Simulation summary

compound  system  functional  remark  result
amorphous O0.6La0.2Al0.2  boron replacing aluminum  DFT-HSE06  this method missed its lab check; a learned potential made the glass  standard deviation over sites of the vertical level above valence band (charge +1 to 0) 0.25 eV
amorphous Si–N (42.9 at.% Si and 57.1 at.% N)  phosphorus replacing silicon  DFT-HSE06  this method missed its lab check in oxides; a learned potential made the glass; only 3 of 6 sites gave a value  standard deviation over sites of the vertical level above valence band (charge 0 to +1) 0.93 eV; standard deviation over sites of the vertical level above valence band (charge 0 to -1) 0.76 eV; standard deviation over sites of the vertical level above valence band (charge -1 to 0) 0.32 eV